Computed values

## ordered MgTe$_{0.75}$Se$_{0.25}$ (space group P$\bar{4}$m2), calculated at 300 K
r2SCAN+rVV10 results
lattice thermal conductivity (a): 11 W/(m K)
lattice thermal conductivity (b): 11 W/(m K)
lattice thermal conductivity (c): 8.7 W/(m K)

## RhAs$_{2}$ (space group P2$_{1}$/c), calculated at 300 K
r2SCAN results
lattice thermal conductivity: 29 W/(m K)
isotopically pure lattice thermal conductivity: 29 W/(m K)
lattice thermal conductivity in 100 nm grains: 15 W/(m K)
lattice thermal diffusivity: 13 mm²/s
isochoric heat capacity: 2.18 MJ/(m³ K)
heat capacity weighted anharmonic linewidth percent of frequency: 0.22